Computed values

Ni5Cu2Zn2 (space group P-1) | r²SCAN | mean atoms-in-molecules (AIM) charge on Ni -0.10 e | mean atoms-in-molecules (AIM) charge on Cu -0.01 e | mean atoms-in-molecules (AIM) charge on Zn 0.26 e
Ba2Pd6ZnBi (space group C2/m) | r²SCAN | mean atoms-in-molecules (AIM) charge on Ba 1.34 e | mean atoms-in-molecules (AIM) charge on Pd -0.49 e | mean atoms-in-molecules (AIM) charge on Zn 0.24 e | mean atoms-in-molecules (AIM) charge on Bi 0.05 e
K2Li2PuO4 (space group C2/m) | r2SCAN+U | mean atoms-in-molecules (AIM) charge on K 0.82 e | mean atoms-in-molecules (AIM) charge on Li 0.87 e | mean atoms-in-molecules (AIM) charge on Pu 2.31 e | mean atoms-in-molecules (AIM) charge on O -1.42 e
BeHV (space group Cmcm) | r²SCAN | mean atoms-in-molecules (AIM) charge on V 0.75 e | mean atoms-in-molecules (AIM) charge on Be 0.84 e | mean atoms-in-molecules (AIM) charge on H -0.70 e
O24Sb3Sc11 (space group P1) | r²SCAN | mean atoms-in-molecules (AIM) charge on Sc 2.12 e | mean atoms-in-molecules (AIM) charge on Sb 3.07 e | mean atoms-in-molecules (AIM) charge on O -1.36 e
Bi2F7 (space group P21/m) | r2SCAN+rVV10 | mean atoms-in-molecules (AIM) charge on Bi 2.47 e | mean atoms-in-molecules (AIM) charge on F -0.71 e
NaCl-type AmS | r²SCAN | mean atoms-in-molecules (AIM) charge on Am 1.42 e | mean atoms-in-molecules (AIM) charge on S -1.42 e
Ba2Ag4Sb3As (space group P-4m2) | r2SCAN+rVV10 | mean atoms-in-molecules (AIM) charge on Ba 1.32 e | mean atoms-in-molecules (AIM) charge on Ag -0.20 e | mean atoms-in-molecules (AIM) charge on Sb -0.44 e | mean atoms-in-molecules (AIM) charge on As -0.54 e